Simulation summary

DFT (r2SCAN) gives LiMnN in P4/nmm a largest atom-resolved magnetic moment of 3.37 μB, a magnetization of 0.00 T and an energetic preference for ferromagnetism over the lowest-lying alternative ordering of -732.4 meV per magnetic atom.
hybrid DFT (HSE06) predicts that Cs2SeI2Br4 in I4/mmm, no. 139 has a calculated minimum direct band gap of 0.95 eV, a calculated E_g^SOC of 0.95 eV and a calculated direct gap E_g,dir with spin-orbit coupling included of 0.99 eV.
DFT (r2SCAN) gives C18H8O2S2 in P21/c, no. 14 an electronic band gap at the r2SCAN level without SOC of 1.31 eV.
DFT (r2SCAN) predicts that Pd6Al2P in P-62m, no. 189 has a n(Pd 4d) per atom summed over filled states of 9.3, a centre of gravity of the occupied Pd 4d states with respect to the Fermi energy of -3.21 eV, a n(Al 3p) per atom summed over filled states of 2.1, a centre of gravity of the occupied Al 3p states with respect to the Fermi energy of -3.58 eV, a n(P 3p) per atom summed over filled states of 3.5 and a centre of gravity of the occupied P 3p states with respect to the Fermi energy of -5.28 eV.
DFT (r2SCAN) gives In12Ga4Rh2O15 in Pmn21, no. 31 a V/N of 15.0 Å³ per atom.
r²SCAN+rVV10 predicts that Hg3TeSe2 in Cc, no. 9 has a V/N of 30.8 Å³ per atom.
r²SCAN+U shifted to the HSE06 gap predicts that NaCoAsO4 in R-3 has a direct absorption edge (α = 1 μm⁻¹) of 4.14 eV, a calculated absorption onset relative to the band gap of 0.50 eV, a direct absorption edge (α = 10 μm⁻¹) of 5.53 eV, an α_dir(589 nm) of 0.00 per μm and an ideal solar cell efficiency for a 0.5 μm thick absorber with direct absorption only of 0.0 %.
DFT (r2SCAN) predicts that ScTiB4 in Immm has a bare conduction-electron plasma energy E_p of 5.10 eV, a minimum unscreened plasma energy over polarizations of 4.98 eV, a lowest volume plasmon energy E_p of 21.33 eV, a solar-weighted absorptance of an optically thick sample of 49 %, a VLT (10 nm film) of 24 % and a width of the hyperbolic region of 0.00 eV.
DFT (r2SCAN) gives Sc8N5 in R-3m, no. 166 a Sc-projected mean phonon frequency of 254 cm^-1 and a N-projected mean phonon frequency of 458 cm^-1.
r²SCAN+U predicts that La3Mn2Os3O14 in C2, no. 5 has a D_calc of 7.73 g cm⁻³ and an energy above the lowest-energy combination of other phases of 13 meV/atom.
DFT (r2SCAN) gives MgPtSn in Pnma, no. 62 a CIELAB lightness L* of 77, a CIELAB a* of 3, a b* of 0.00 and a C* (CIELAB color) of 3.
DFT (r2SCAN) gives La5NiAu2 in Pbam, no. 55 a reflectivity (450 nm) of 48 %, a reflectivity (550 nm) of 64 %, a reflectivity (633 nm) of 65 % and a reflectivity (650 nm) of 65 %.
DFT (r2SCAN) gives Cr2CoB2 in Immm, no. 71 an absorption cross section per particle volume (C_abs/V) for a small sphere immersed in water, 400 to 700 nm of 12 μm²/μm³ and an absorption cross section per particle volume (C_abs/V) for a small sphere immersed in water, 700 to 1350 nm of 3.0 μm²/μm³.
DFT (r2SCAN) predicts that BiCuPtS3 in P212121 has a refractive index for light polarized along the a axis of 3.973, a refractive index for polarisation parallel to the b-axis of 4.248 and a n (E ∥ c) of 4.226.
Measurements on Na2Nb4O11 (C2/c) find a density of 4.82 g/cm³ (X-ray density). DFT (r2SCAN) predicts that Na2Nb4O11 in Cc, no. 9 has a distance to the convex hull of 6 meV/atom, a cohesive energy per atom of 6.29 eV per atom and a D_calc of 4.77 g cm⁻³.
an optimally tuned hybrid with spin-orbit coupling gives Ba3Bi2TeO9 in P-3c1, no. 165 (at the r2SCAN geometry) a calculated band gap E_g of 2.66 eV.
DFT (r2SCAN) predicts that Ba3SrN2F2 in Cm, no. 8 (remark: signs depend on the cell's orientation) has a d11 of 10.1 pC/N, a d12 of -0.8 pC/N, a d13 of -6.0 pC/N, a d15 of -11.4 pC/N, a d24 of -8.2 pC/N and a d26 of 37.5 pC/N.
r²SCAN+rVV10 predicts that KZnSb in P-6m2, no. 187 has a heat of formation of -0.49 eV per atom.
MACE-MPA-0 (machine-learned potential) predicts that MgBeZn2S4 in I-42m, no. 121 has a C44 of 46.55 GPa, a Poisson's ratio ν_H in the Hill approximation of 0.303, a speed of sound (longitudinal, polycrystalline) of 6.020 km s⁻¹, a polycrystalline transverse sound velocity of 3.198 km s⁻¹ and a θ_D from the mean sound velocity of 397.4 K.
TASK gives LiRuBr6 in R-3, no. 148 (remark: not the ground state) a maximum local spin moment of 2.039 μB.
DFT (r2SCAN) gives Sr2PdSi3 in P6/mmm, no. 191 a heat of formation of -0.71 eV per atom.
MACE-MPA-0 (machine-learned potential) predicts that a Re(Mo) center in TiMoSi in Pnma, no. 62 (substituted fraction x = 1/8) has a ΔE_sub of 0.00 eV.
r²SCAN+rVV10 predicts that W2C (101) (Pbcn)/La2O2Te (101) (I4/mmm) has a shortest nearest-neighbor distance across the interface of 1.99 angstrom and an interface dipole potential step ΔV of 3.29 eV.
DFT (r2SCAN) predicts that CaCuN in P4/mmm, no. 123 has a reflection dip wavelength λ_dip of 460 nm and a minimum reflectance of the dip of 27 %.
hybrid DFT (HSE06) gives a Na(Ca)-F(i) pair in calcium fluoride (CaF2) in Fm-3m, no. 225 (remark: the host may rearrange around F_i(+1)) a binding energy (Fermi level at the host's own trapped hole's level, isolated defects minus complex) of 0.24 eV.
DFT (r2SCAN) predicts that ZnSc2S4 in Pnma, no. 62 has a shear modulus μ of 38.6 GPa, a Young modulus of 99.4 GPa, a Poisson's ratio σ of 0.29, a D_calc of 3.25 g cm⁻³, a K of 77.8 GPa and an A^U of 0.03.
DFT (r2SCAN) predicts that Y5Ir4Ge10 in P4/mbm has a shortest Ir–Ge bond length of 2.45 angstrom, a smallest germanium–germanium separation d_min of 2.47 angstrom and a shortest Y–Ge bond length of 2.91 angstrom.
DFT (r2SCAN) gives ZrRu2Zn in P4/mmm a DOS near E_F (about ±0.2 eV) of 1.054 states/eV per atom and an average Fermi velocity of 3.168 10⁵ m/s.
DFT (r2SCAN) gives NaCu7O4 in C2/m, no. 12 a heat of formation of -0.63 eV per atom.
r²SCAN+SOC gives Pb3Cd3(BO3)4 in P63/m a spin-orbit-induced spin splitting in the valence band of 0.00 meV, a valence-band spin-splitting coefficient α of 0.00 eV Å, a conduction-band spin splitting of 0.00 meV and a conduction-band spin-splitting coefficient α of 0.00 eV Å.
DFT (r2SCAN) predicts that Sr8Rh3TaO16 in I-4, no. 82 has a bulk modulus B_0 of 138 GPa.
DFT-PBEsol gives Ag4Al3 in Immm, no. 71 (under biaxial strain of -2% in the (001) plane) a lowest q = 0 optical phonon frequency ν_opt (minus sign if imaginary) of 62.06 cm^-1.